{"compound": "filled skutterudite Fe4CeP12", "method": "r2SCAN+D4", "volume of the conventional unit cell (Z = 2) [Å³]": 462.7}
{"compound": "LaGaSe2", "space_group": "Pm", "method": "HSE06", "volume of the conventional unit cell (Z = 1) [Å³]": 98.96}
{"compound": "tetragonal HfPbO3", "space_group": "P4mm", "method": "HSE06", "volume of the conventional unit cell [Å³]": 71.60, "number of atoms in the cell": 5}
{"compound": "tetragonal RuSmSi", "space_group": "P4/nmm", "method": "r²SCAN", "volume of the conventional unit cell (Z = 2) [Å³]": 119.8}
{"compound": "hexagonal GaNiU", "space_group": "P-62m", "method": "SevenNet-l3i5 (machine-learned potential)", "volume of the conventional unit cell (9 atoms) [Å³]": 153.4}
{"compound": "tetragonal AuBe4Cu8AgSi4B2S20", "space_group": "I-4", "method": "r²SCAN", "volume of the conventional unit cell (Z = 2) [Å³]": 1319}
{"compound": "orthorhombic Al2EuLaO6", "space_group": "Imm2", "method": "r²SCAN", "volume of the conventional unit cell [Å³]": 213.2, "number of atoms in the cell": 20, "volume per atom [Å³]": 10.66}
{"compound": "orthorhombic Pd2S3", "space_group": "Cmcm", "method": "r2SCAN+rVV10", "volume of the conventional unit cell [Å³]": 399.4, "number of atoms in the cell": 20}
{"compound": "orthorhombic PdRbCsS2", "space_group": "Imm2", "method": "PBEsol", "volume of the conventional unit cell [Å³]": 268.9, "number of atoms in the cell": 10}
{"compound": "cubic SnCoRu2", "space_group": "Fm-3m", "method": "r²SCAN", "volume of the conventional unit cell [Å³]": 236.6, "number of formula units Z": 4, "volume per atom [Å³]": 14.79}
{"compound": "hexagonal Rh6CeSi4", "space_group": "P-6m2", "method": "r²SCAN", "volume of the conventional unit cell [Å³]": 159.7, "number of atoms in the cell": 11}
{"compound": "cubic MoC", "space_group": "F-43m", "method": "PBE", "volume of the conventional unit cell (Z = 4) [Å³]": 103.8}
{"compound": "orthorhombic CoMn", "space_group": "Cmmm", "method": "r²SCAN", "volume of the conventional unit cell (Z = 6) [Å³]": 142.2, "volume per atom [Å³]": 11.85}
{"compound": "monoclinic Ga2TiSc8", "space_group": "C2/m", "method": "r²SCAN", "volume of the conventional unit cell (22 atoms) [Å³]": 482.5, "volume per atom [Å³]": 21.93}
{"compound": "monoclinic K3Sb2N2O6F7", "space_group": "C2/m", "method": "r²SCAN", "volume of the conventional unit cell [Å³]": 599.6, "number of formula units Z": 2}
{"compound": "Cr2Os", "space_group": "Fd-3m", "method": "PET-OMat-S (machine-learned potential)", "volume of the conventional unit cell [Å³]": 296.3, "number of formula units Z": 8}